First-principles data

Calculations on orthorhombic Co1 La3 O6 in Cmc2$_1$, #36 with HSE06 hybrid DFT yield an electronic part of the relative permittivity (ε$_{el}$) of 4.14, a refractive index of 2.04, a double refraction of 0.097, a below-bandgap Fresnel reflectance of 0.116 and an electronic polarizability α$_e$ of 19.3 Å³ per formula unit.

Calculations on TaMo2SiC4 in P3m1 with HSE12 yield a bulk elastic modulus of 237 GPa.

With HSE06 hybrid DFT, we obtain for LaNb3O9 in P21/m a computed energy band gap of 5.0 eV. Measurements on LaNb3O9 (perovskite) find a band gap of 3.22 eV.

Calculations on tetragonal Cl4 F2 Pt1 Rb2 in I4/mmm, #139 with r2SCAN+rVV10 yield a magnitude of the Cl quadrupole coupling constant of 50.9 MHz, a maximum chlorine nuclear quadrupole resonance (NQR) frequency of 25.5 MHz, an electric field gradient (EFG) V$_{zz}$ at fluorine nuclei of 22.3 ×10²¹ V/m² and an EFG asymmetry (F) of 0.00.

With HSE06 + SOC, we obtain for holes in AgScF4 in P21/c a peak τ-scaled power factor σS²/τ at 300 K of 6.1 ×10¹⁰ W/(m K² s), a peak τ-scaled power factor σS²/τ at 600 K of 11 ×10¹⁰ W/(m K² s) and a peak τ-scaled power factor σS²/τ at 900 K of 11 ×10¹⁰ W/(m K² s).

Calculations on electrons in KAlAs2O7 in P-1 with r2SCAN + SOC yield a Seebeck coefficient at 300 K and a carrier concentration of 1e+18 cm⁻³ of -406 uV/K, a Seebeck coefficient at 300 K and a carrier concentration of 1e+19 cm⁻³ of -215 uV/K and a Seebeck coefficient at 300 K and a carrier concentration of 1e+20 cm⁻³ of -70 uV/K.

With r2SCAN+rVV10 with HSE06 band edges, we obtain for a Se-on-Cd antisite defect in rhombohedral ordered CdTe$_{0.75}$Se$_{0.25}$ in R3m, #160 (site 3a at 0 0 0.74, in the growth that favours it most) (remark: further charges may be stable) a midgap formation energy of 1.90 eV.

With r2SCAN meta-GGA, we obtain for LiGaTi2O6 in P-31m an electronic part of the relative permittivity (ε$_{el}$) of 5.44, a frequency of the lowest-lying optic mode at the zone centre of -119 cm⁻¹ and an ω$_{max}$(Γ) with LO–TO splitting of 781 cm⁻¹.

Calculations on In2BAl2N5 in I-4m2 with PET-OMAD-S (machine-learned potential) yield a lowest optical phonon frequency at Γ (imaginary shown as negative) of -214.3 cm⁻¹.

Calculations on monoclinic Bi5 La6 Se1 in C2/m, #12 with r2SCAN+rVV10 yield a 5d-projected local density of states at the Fermi level per eV per lanthanum atom of 0.36, a 4f-projected local density of states at the Fermi level per eV per lanthanum atom of 0.050, a 6s-projected local density of states at the Fermi level per eV per bismuth atom of 0.001, a 6p-projected local density of states at the Fermi level per eV per bismuth atom of 0.063 and a 4p-projected local density of states at the Fermi level per eV per selenium atom of 0.028.

With r2SCAN meta-GGA, we obtain for the 119Sn Mössbauer spectrum of BaSnF4 in Amm2 an isomer shift (IS) at the Sn site relative to CaSnO$_3$ or SnO$_2$ of 3.77 mm/s, an electric quadrupole splitting at the tin nucleus of 0.78 mm/s, an electric field gradient (EFG) V$_{zz}$ at tin nuclei of -9.38 ×10²¹ V/m² and an EFG asymmetry (Sn) of 0.12.

Calculations on orthorhombic Be1 In1 O4 P1 in Pna2$_1$, #33 with r2SCAN + SOC yield a spin splitting of the valence band of 0.00 meV and a conduction-electron spin splitting of 0.00 meV.